Compound; Symmetry; Functional; Unit cell volume (3 atoms) [Å³]; Volume per atom [Å³]
CdI2-type silicon(IV) sulfide; P-3m1, No. 164; rVV10; 55.97; 18.66